DFT results

1. MnO$_{4}$SnZn in Imma: r²SCAN+U stiffness matrix element C$_{11}$ 203 GPa, stiffness matrix element C$_{12}$ 90.5 GPa, stiffness matrix element C$_{13}$ 118 GPa, stiffness matrix element C$_{22}$ 294 GPa, stiffness matrix element C$_{23}$ 126 GPa, stiffness matrix element C$_{33}$ 217 GPa